| Compound | Space group | Method | Remark | Result |
|---|---|---|---|---|
| Co2IrPtNi4Si8 | No. 6 | GFN1-xTB (tight binding) | doubtful: it relaxed to a cell whose proportions differ from the given one's by over 8% | unit cell volume (Z = 1) 222.1 Å³ |
| Pd2US4 | No. 88 | DFT-r2SCAN | - | unit cell volume (28 atoms) 548.0 Å³ |
| HfPdSe4 | No. 10 | rVV10 | - | unit cell volume (6 atoms) 142.4 Å³; volume per atom 23.74 Å³ |
| cubic germanium(II) sulfide | No. 225 | DFT-PBEsol | - | unit cell volume 152.2 Å³; number of formula units Z 4 |
| HfAlB4 | Immm | DFT-r2SCAN | - | unit cell volume 112.4 Å³; number of atoms in the cell 12 |
| Si2CGe | No. 115 | DFT-PBEsol | - | unit cell volume (4 atoms) 59.56 Å³ |
| Si2GeN4 | P21/m | PET-OMat-S (machine-learned potential) | - | unit cell volume 158.0 Å³; number of formula units Z 2; volume per atom 11.28 Å³ |
| Rb2Sn2PBi | No. 156 | DFT-PBEsol | - | unit cell volume 210.8 Å³; number of atoms in the cell 6 |
| Y2Zr2N3 | No. 166 | DFT-r2SCAN | - | unit cell volume (hexagonal axes) 323.0 Å³; number of atoms in the cell 21 |
| Na5InSe4 | No. 11 | r²SCAN+rVV10 | - | unit cell volume 513.2 Å³; number of formula units Z 2; volume per atom 25.66 Å³ |
| AuAg2Sn3 | Fmm2 | MS2 | - | unit cell volume (Z = 4) 505.0 Å³; volume per atom 21.04 Å³ |
| TlLaO2 | No. 227 | DFT-r2SCAN | - | unit cell volume 1218 Å³; number of formula units Z 16 |
| NaHZnP2O7 | No. 2 | DFT-PBE | - | unit cell volume 273.2 Å³; number of atoms in the cell 24; volume per atom 11.38 Å³ |
| Bi2O(SeO3)Se | No. 12 | r²SCAN+rVV10 | - | unit cell volume 603.5 Å³; number of atoms in the cell 32 |
| Rb2In4IClBr4 | No. 65 | r²SCAN+SOC | - | unit cell volume (24 atoms) 934.0 Å³ |
| rhombohedral yttrium oxide fluoride | No. 166 | DFT-r2SCAN | - | unit cell volume (hexagonal axes) 236.2 Å³; number of formula units Z 6; volume per atom 13.12 Å³ |
| BaPdGe3 | I4mm | DFT-r2SCAN | - | unit cell volume 218.1 Å³; number of atoms in the cell 10 |
| TiCu2Pt2 | No. 139 | DFT-HSE06 | - | unit cell volume (10 atoms) 142.0 Å³ |
| Al3NPAs | Imm2 | DFT-PBEsol | - | unit cell volume 204.6 Å³; number of atoms in the cell 12 |
| GaAlBi2 | No. 156 | DFT-PBEsol | - | unit cell volume (4 atoms) 127.3 Å³ |
| RhCu2In | No. 65 | HISS | - | unit cell volume (8 atoms) 114.2 Å³ |
| SrMg2SbBi | No. 156 | MS-B86bl | - | unit cell volume (5 atoms) 160.2 Å³; volume per atom 32.03 Å³ |
| MoSeTe | P-3m1 | rev-vdW-DF2 | - | unit cell volume (6 atoms) 137.2 Å³; volume per atom 22.87 Å³ |
| CdSnO2 | No. 129 | rev-vdW-DF2 | - | unit cell volume 131.5 Å³; number of formula units Z 2 |